cesium rubidium copper chloride CsRb2Cu2Cl6 (C2/m, monoclinic)
functional: r2SCAN+rVV10
magnetic moment: 0.09 μB per atom